Computed values

| Formula | Space group | Theory | Result |
|---|---|---|---|
| Hf-Cr-Ag compound HfCrAg | P4/nmm | BLYP | conventional cell volume 106.3 Å³; number of atoms in the cell 6 |
| AuSn2Sb2 | C2/c | PBEsol | cell volume V (Z = 4) 502.0 Å³ |
| Ag2ZnSnS4 | P-42c | PBEsol | unit cell volume (16 atoms) 356.5 Å³ |
| Ag-Pt compound AgPt | P4/mmm | PBEsol | unit-cell volume 31.41 Å³; number of atoms in the cell 2 |
| SiC | Pnnm | HSEsol | volume of the unit cell 247.2 Å³; number of formula units Z 12; volume per atom 10.30 Å³ |
| CaSnSSe | Pmm2 | PBEsol | unit cell volume 98.22 Å³; number of atoms in the cell 4 |
| magnesium yttrium hafnium oxide (MgY$_2$HfO$_6$) | R-3 | MACE-MPA-0 (machine-learned potential) | unit cell volume (hexagonal axes, 30 atoms) 387.3 Å³; volume per atom 12.91 Å³ |
| potassium lead bismuth selenide (KPb$_2$BiSe$_4$) | R-3m | r2SCAN | cell volume V (hexagonal axes, 24 atoms) 732.0 Å³ |
| GdPd2Hg | Fm-3m | PBE | unit cell volume (Z = 4) 319.2 Å³ |
| magnesium indium tin nitride (MgIn$_2$SnN$_4$) | Pmm2 | PET-OMAD-S (machine-learned potential) | unit cell volume 112.7 Å³; number of atoms in the cell 8; volume per atom 14.09 Å³ |
| In$_3$GaTe$_3$Se | Immm | r2SCAN | conventional cell volume (16 atoms) 447.1 Å³ |
| Ga$_4$NP$_3$ | P-4m2 | revPBE+D3(BJ) | unit cell volume (Z = 1) 143.6 Å³ |
| C$_{22}$H$_{24}$La$_2$O$_{16}$ | P-1 | r2SCAN+rVV10 | volume of the unit cell (Z = 1) 658.6 Å³ |
| Al-Mo-Cu compound Al$_3$Mo$_2$Cu | P4/mmm | PBEsol+SOC | volume of the unit cell (Z = 1) 87.78 Å³; volume per atom 14.63 Å³ |
| sodium aluminum bismuth oxide (NaAl$_2$BiO$_6$) | R3 | r2SCAN | unit cell volume (hexagonal axes, 30 atoms) 312.4 Å³ |
| cobalt ruthenium silicide (CoRuSi$_4$) | P4/mmm | LDA | unit-cell volume (Z = 1) 80.32 Å³ |